When the Si1−xGex (x = 0.78125)/Si1−xGex (x = 0.5625) interface, coherently strained to (001)-oriented Ge is calculated with HSE06 + SOC, the conduction band offset ΔEc (positive if lower in the first layer) is -0.237 eV, the valence band offset ΔEv (positive if lower in the second layer) is 0.123 eV, the theoretical band gap of the first layer is 0.813 eV and the theoretical band gap of the second layer is 0.699 eV.
We ran r²SCAN on Mg7ZnGe4 [P-43m] and found that its theoretical band-gap energy is 0.00 eV.
When tetragonal Ca2Au4Al3Sn [P-4m2, No. 115] is calculated with r²SCAN, the real part of the dielectric function at 633 nm is -11 and the dielectric loss factor ε″ at 633 nm wavelength is 24.
We ran r2SCAN+U shifted to the HSE06 gap on MgMn6Nb4O18 [P3] and found that its theoretical excess of the optical onset over the energy gap is 0.47 eV, its direct absorption onset at α = 10 μm⁻¹ is 3.27 eV, its direct absorption coefficient at 589 nm is 2.5 per μm and its maximum theoretical PV efficiency for a 0.5-micrometer-thick absorber (direct absorption only) is 20.4 %.
We ran r2SCAN+rVV10 on monoclinic Cs6AgAu2Br3 [C2/m, No. 12] and found that its nearest-neighbour Cs–Br distance is 3.56 Å, its nearest-neighbour Cs–Au distance is 3.61 Å and its nearest-neighbour Cs–Ag distance is 3.67 Å.
When cubic NbPtGa [F-43m, No. 216] (T = 600 K) is calculated with r²SCAN, the lattice component of thermal conductivity (κl) is 12 W/m-K, the isotope-pure lattice thermal conductivity (LTC) is 13 W/m-K, the phonon thermal conductivity κph in grains of size 100 nm is 7.8 W/m-K, the thermal diffusivity α (lattice only) is 5.6 mm²/s, the constant-volume volumetric heat capacity ρc_v is 2.23 MJ/(m³ K) and the anharmonic phonon linewidth as a percentage of phonon frequency (weighted by heat capacity) is 0.66.
We ran r²SCAN on rhombohedral Zr3RuS6 [R-3, No. 148] and found that its mean atomic volume is 19.5 Å³/atom.
When monoclinic Sc4Ga2O [P2_1/m, No. 11] is calculated with r²SCAN, the 2p orbital population per O atom (occupied states) is 4.9 and the O 2p-band center vs. EF (occupied states) is -6.17 eV.
We ran r²SCAN on ortho-II YBCO6.5 (remark: metallic, and in good metals electrons carry most of the heat) and found that its Pugh's ratio B/G is 1.92, its vl is 5.40 km/s, its transverse speed of sound is 2.99 km/s, its mean sound velocity vm is 3.33 km/s, its ΘD is 413 K and its minimum lattice thermal conductivity κ_min is 1.1 W/m-K.
We ran r²SCAN on orthorhombic Pr3NiGa10 [Pmmm, No. 47] and found that its interband part of Im ε(ω) at a photon energy of 0.5 eV is 38, its interband part of Im ε(ω) at a photon energy of 0.75 eV is 30, its interband part of Im ε(ω) at a photon energy of 1 eV is 31, its interband part of Im ε(ω) at a photon energy of 1.25 eV is 30, its interband part of Im ε(ω) at a photon energy of 1.5 eV is 28 and its interband part of Im ε(ω) at a photon energy of 2 eV is 27.
We ran r²SCAN on orthorhombic VCo5 [Cmmm, No. 65] and found that its second-order elastic constant C11 is 251 GPa, its second-order elastic constant C12 is 155 GPa, its second-order elastic constant C13 is 152 GPa, its second-order elastic constant C22 is 281 GPa, its second-order elastic constant C23 is 143 GPa and its second-order elastic constant C33 is 249 GPa.
We ran r2SCAN+rVV10 on cubic Sr4Bi3 [I-43d, No. 220] and found that its formation energy per atom is -1.10 eV/atom.
When trigonal PbLa4Ti4O15 [P-3c1, No. 165] is calculated with r²SCAN, the formation energy per atom is -3.41 eV/atom.
When an amorphous solid of 15.0% Ga, 20.0% Ge, 65.0% Se by atoms is calculated with r2SCAN+rVV10 (remark: a learned potential made the glass), the harmonic specific heat at 100 K is 0.218 kJ/(kg K), the harmonic specific heat at 150 K is 0.265 kJ/(kg K), the harmonic specific heat at 200 K is 0.288 kJ/(kg K), the harmonic specific heat at 250 K is 0.301 kJ/(kg K), the harmonic specific heat at 300 K is 0.308 kJ/(kg K) and the harmonic specific heat at 400 K is 0.316 kJ/(kg K).
We ran r²SCAN on tetragonal W2Mo [I4/mmm, No. 139] and found that its density of states at the Fermi energy is 0.43 per eV per atom.
We ran r2SCAN+rVV10 on the BN(0001) [P6_3/mmc]/HfO2(10-1) [P2_1/c] interface and found that its separation work is 0.50 J/m², its smallest cross-interface atomic separation is 1.53 Å and its interface dipole Δ is 0.68 eV.
When cubic TaTi2 [Fd-3m, No. 227] is calculated with HSE, the DOS near EF (about ±0.2 eV) is 0.835 states/eV per atom, the spin polarization near EF is -63.89 % and the max. atomic spin moment ms is 0.877 μB.
When orthorhombic FeNiRh [Imm2, No. 44] is calculated with r²SCAN, the principal EFG component Vzz at the Fe site is 1.33 ×10²¹ V/m², the iron electric field gradient (EFG) asymmetry parameter is 0.12, the principal EFG component Vzz at the Ni site is -5.68 ×10²¹ V/m², the nickel electric field gradient (EFG) asymmetry parameter is 0.68, the size of the Ni NMR quadrupolar coupling CQ is 22.3 MHz and the maximum nickel nuclear quadrupole resonance (NQR) frequency is 12.0 MHz.
We ran r²SCAN on tetragonal Sc5Ni4Au [P4/mmm, No. 123] and found that its modulus of rigidity is 43.7 GPa, its E-modulus is 116 GPa, its Poisson's ratio (μ) is 0.33, its density is 6.67 g/cc, its B is 117 GPa and its A^U is 0.07.
We ran r2SCAN with HSE06 band edges on the Mg_Sc defect in monoclinic RbBaScSi3O9 [P2_1/c, No. 14] (remark: further charges may be stable) and found that its acceptor ionization energy (0/1-) is 2.00 eV and its Ec − ε(0/1-) is 4.51 eV.
When holes in gamma-MoC [P-6m2] is calculated with r2SCAN + SOC (remark: The undoped crystal's own electrons and holes change the coefficient by 10 μV/K or more up to 10²¹ per cm³ at 300 K, up to 10²¹ at 600 K and up to 10²¹ at 900 K, and the second set's often at heavier doping and lower temperature too. Those values hang on the overlap, and on giving electrons and holes the same relaxation time. r2SCAN can close a real gap. HSE06 gives these bands no gap), the thermoelectric power (TEP) at 900 K with doping of 1e+18 per cubic centimetre is 17 μV/K, the thermoelectric power (TEP) at 900 K with doping of 1e+19 per cubic centimetre is 17 μV/K, the thermoelectric power (TEP) at 900 K with doping of 1e+20 per cubic centimetre is 17 μV/K and the thermoelectric power (TEP) at 900 K with doping of 1e+21 per cubic centimetre is 18 μV/K.
We ran r2SCAN+rVV10 and r2SCAN on Ga4SnSe7 [Pc] (remark: signs depend on the cell's orientation) and found that its piezoelectric matrix element e11 (stress-charge form) is 0.04 C/m², its piezoelectric matrix element e12 (stress-charge form) is 0.02 C/m², its piezoelectric matrix element e13 (stress-charge form) is 0.06 C/m², its piezoelectric matrix element e15 (stress-charge form) is -0.02 C/m², its piezoelectric matrix element e24 (stress-charge form) is -0.01 C/m² and its piezoelectric matrix element e26 (stress-charge form) is 0.08 C/m².
When tetragonal YAu2Si2 [I4/mmm, No. 139] is calculated with r²SCAN, the PDOS(EF) of yttrium 4d orbitals per eV per atom of Y is 0.38, the PDOS(EF) of gold 5d orbitals per eV per atom of Au is 0.074 and the PDOS(EF) of silicon 3p orbitals per eV per atom of Si is 0.21.
We ran r²SCAN on CuZnSnO4 [Imma] (at 300 K) and found that its a-axis phonon thermal conductivity κph is 19 W/m-K, its κL along b is 22 W/m-K and its phonon thermal conductivity parallel to c is 15 W/m-K.